{"compound": "hexagonal LaFeSi", "space_group": "P6̄m2, No. 187", "method": "r2SCAN, by a search for non-collinear orders", "total magnetic moment allowing for noncollinear order [μB per formula unit]": 0.46}